DFT results

rhombohedral LiMoF6 (R-3) / r2SCAN / mass per unit volume 3.51 g/cc / decomposition energy ΔEd (compound minus competing phases) -30 meV per atom / cohesive energy of the solid 4.42 eV per atom
In3GaP4 (P-43m) / r2SCAN / mass per unit volume 4.60 g/cc / decomposition energy ΔEd (compound minus competing phases) 19 meV per atom / cohesive energy of the solid 3.34 eV per atom
rhombohedral Bi2Ge2AsTe5 (R-3m) / r²SCAN+D4 / mass per unit volume 7.10 g/cc / decomposition energy ΔEd (compound minus competing phases) 64 meV per atom / electronic density of states at the Fermi level N(EF) 0.04 per eV per atom
hexagonal DyIr3B2 (P6/mmm) / r2SCAN / mass per unit volume 15.79 g/cc / decomposition energy ΔEd (compound minus competing phases) 6 meV per atom / electronic density of states at the Fermi level N(EF) 0.29 per eV per atom
tetragonal HfRuPtSi2 (I-4m2) / PBEsol / mass per unit volume 11.58 g/cc / mean nearest-neighbour distance 2.456 angstrom / a 3.928 angstrom / length of lattice vector c 9.864 angstrom / mean Pt-site bond distance (CN = 4) 2.374 angstrom
β-Fe2O(PO4) / r²SCAN+U / mass per unit volume 4.11 g/cc; vs experimental value: Fe2O(PO4) (Pnma): density 4.18 g/cm³ (single crystal, direct density measurement)
vaterite-type YBO3 (C2/c) / r2SCAN / mass per unit volume 4.50 g/cc / decomposition energy ΔEd (compound minus competing phases) -83 meV per atom / cohesive energy of the solid 7.14 eV per atom
trigonal Ba3CdNb2O9 (P-3m1) / r2SCAN / mass per unit volume 6.49 g/cc / decomposition energy ΔEd (compound minus competing phases) -40 meV per atom / cohesive energy of the solid 6.01 eV per atom
LiMn4GaAs4 (I-42m) / r²SCAN+rVV10 / mass per unit volume 4.85 g/cc / decomposition energy ΔEd (compound minus competing phases) 94 meV per atom / cohesive energy of the solid 3.49 eV per atom
OsSbSe (P21/c) / r2SCAN / mass per unit volume 10.73 g/cc / decomposition energy ΔEd (compound minus competing phases) -71 meV per atom / cohesive energy of the solid 4.64 eV per atom; vs experimental value: density 10.89 g/cm³ (arsenopyrite type, 298 K, X-ray density)
tetragonal Ni4MnO5 (I4/m) / r²SCAN+U / mass per unit volume 6.47 g/cc / decomposition energy ΔEd (compound minus competing phases) 12 meV per atom
monoclinic LiLaSnP2 (C2/m) / r2SCAN / mass per unit volume 4.23 g/cc / decomposition energy ΔEd (compound minus competing phases) 28 meV per atom / cohesive energy of the solid 4.05 eV per atom
tetragonal Cs3Au2Sn2 (P-42m) / PBE / mass per unit volume 4.73 g/cc / decomposition energy ΔEd (compound minus competing phases) 50 meV per atom / cohesive energy of the solid 2.38 eV per atom
tetragonal Cu7TlSn (P4/nmm) / r2SCAN / mass per unit volume 9.11 g/cc / cohesive energy of the solid 3.58 eV per atom / electronic density of states at the Fermi level N(EF) 0.395 per eV per atom
rhombohedral KZn(BH4)3 (R3) / r²SCAN+rVV10 / mass per unit volume 1.34 g/cc / decomposition energy ΔEd (compound minus competing phases) 21 meV per atom / cohesive energy of the solid 3.11 eV per atom
NaTl-type LiCd (Fd-3m) / r2SCAN / mass per unit volume 5.34 g/cc / decomposition energy ΔEd (compound minus competing phases) -16 meV per atom / cohesive energy of the solid 1.59 eV per atom / electronic density of states at the Fermi level N(EF) 0.31 per eV per atom
monoclinic MgVO(PO4) (C2/c) / PBE / mass per unit volume 3.43 g/cc / decomposition energy ΔEd (compound minus competing phases) 43 meV per atom / cohesive energy of the solid 5.65 eV per atom
tetragonal Na2CdSnTe4 (I-4) / r2SCAN / mass per unit volume 4.26 g/cc / decomposition energy ΔEd (compound minus competing phases) 16 meV per atom / cohesive energy of the solid 2.59 eV per atom
trigonal Cu2SeS (P3m1) / r2SCAN / mass per unit volume 5.10 g/cc / cohesive energy of the solid 3.46 eV per atom / electronic density of states at the Fermi level N(EF) 0.962 per eV per atom
cubic HfIrB (P213), nonmagnetic calculation / PBE / mass per unit volume 14.46 g/cc / cohesive energy of the solid 7.41 eV per atom / electronic density of states at the Fermi level N(EF) 0.44 per eV per atom
triclinic FeThI5Cl (P1) / r²SCAN+U / mass per unit volume 4.57 g/cc / decomposition energy ΔEd (compound minus competing phases) 71 meV per atom
hexagonal antiperovskite Ba3SbN (P63/mmc) / r²SCAN+rVV10 / mass per unit volume 5.59 g/cc / cohesive energy of the solid 3.99 eV per atom
tetragonal NH4GaF4 (I-4c2) / r²SCAN+D4 / mass per unit volume 3.16 g/cc / decomposition energy ΔEd (compound minus competing phases) -34 meV per atom
tetragonal Nb5Co9Ga3Ge2 (I-4m2) / r2SCAN / mass per unit volume 8.81 g/cc / decomposition energy ΔEd (compound minus competing phases) 54 meV per atom / cohesive energy of the solid 5.11 eV per atom / electronic density of states at the Fermi level N(EF) 0.11 per eV per atom
parkerite-type Ni3Bi2S2 / r2SCAN / mass per unit volume 8.48 g/cc / decomposition energy ΔEd (compound minus competing phases) -10 meV per atom / cohesive energy of the solid 3.81 eV per atom / electronic density of states at the Fermi level N(EF) 0.29 per eV per atom; vs experimental value: Ni3Bi2S2 (parkerite, Pmc21): density 8.4 g/cm³
AgCu(SeO3)2 (P21/c) / r2SCAN / mass per unit volume 5.59 g/cc / decomposition energy ΔEd (compound minus competing phases) 30 meV per atom / cohesive energy of the solid 3.55 eV per atom
Cs3ThCl7 (R-3m) / r²SCAN+rVV10 / mass per unit volume 3.43 g/cc / decomposition energy ΔEd (compound minus competing phases) 78 meV per atom / cohesive energy of the solid 4.06 eV per atom
tetragonal LiOsMoO6 (P-421m) / r2SCAN / mass per unit volume 6.64 g/cc / decomposition energy ΔEd (compound minus competing phases) 3 meV per atom / cohesive energy of the solid 5.38 eV per atom
hexagonal Ca3O2(OH)2 (P63mc) / r²SCAN+rVV10 / mass per unit volume 2.88 g/cc / decomposition energy ΔEd (compound minus competing phases) 19 meV per atom / cohesive energy of the solid 5.10 eV per atom
trigonal Re5Os3Pd4 (P3m1), nonmagnetic calculation / r2SCAN / mass per unit volume 18.33 g/cc / cohesive energy of the solid 6.57 eV per atom / electronic density of states at the Fermi level N(EF) 0.83 per eV per atom
orthorhombic NiCr2O4 (Imma) / r2SCAN / mass per unit volume 5.29 g/cc / cohesive energy of the solid 5.33 eV per atom; vs experimental value: NiCr2O4 (spinel, Fd-3m): density 5.27 g/cm³
orthorhombic Tl2Ag2HfSe4 (C222) / r²SCAN+rVV10 / mass per unit volume 7.41 g/cc / decomposition energy ΔEd (compound minus competing phases) 48 meV per atom / cohesive energy of the solid 3.85 eV per atom